DFT results

r²SCAN predicts that alpha-WO₃ in P4/nmm has a unit-cell volume (Z = 2) of 111.6 Å³ and a volume per atom of 13.95 Å³.
r²SCAN gives SnIn₂AgSr in I4mm a unit-cell volume (Z = 2) of 270.6 Å³ and a volume per atom of 27.06 Å³.
HSE06+D3 predicts that SbTeBr in P3m1 has a volume of the conventional unit cell of 99.94 Å³, a number of atoms in the cell of 3 and a volume per atom of 33.31 Å³.
r2SCAN+U gives NpMgCa₂O₆ in P2₁/c a cell volume of 253.0 Å³ and a number of formula units Z of 2.
r2SCAN+rVV10 gives AlCd₃Pd₄ in I4/mmm a cell volume (16 atoms) of 256.6 Å³ and a volume per atom of 16.04 Å³.
r²SCAN gives Rh4BiP3S4 in R3 a cell volume (hexagonal axes) of 589.7 Å³, a number of atoms in the cell of 36 and a volume per atom of 16.38 Å³.
LDA predicts that ordered MgHf₀.₅Zr₀.₅Au₂ in P4/mmm has a conventional cell volume (8 atoms) of 142.1 Å³ and a volume per atom of 17.76 Å³.
r2SCAN+U gives Mo₂W₃Y₃O₂₀ in C2/c a unit cell volume of 1540 Å³ and a number of atoms in the cell of 112.